Simulation summary

We ran r²SCAN+U on Bi2Cu(SeO3)4 (space group P21/c) and found that its energy above the ground-state hull is 0.0 meV atom⁻¹, its density is 5.56 g/cm3 and its formation energy per atom including spin-orbit coupling is -1.020 eV per atom. We ran DFT-r2SCAN on YbRu2Si2 (space group I4/mmm, tetragonal) and found that its calculated E_gap with SO coupling is 0.00 eV. When Cu2InScO4 (space group P2/m, monoclinic) is calculated with DFT (LDA), the calculated energy gap is 1.56 eV. When C12H12CuN10O2 (space group P21/c, monoclinic) is calculated with DFT-HSE06, the calculated E_g (direct) is 4.09 eV.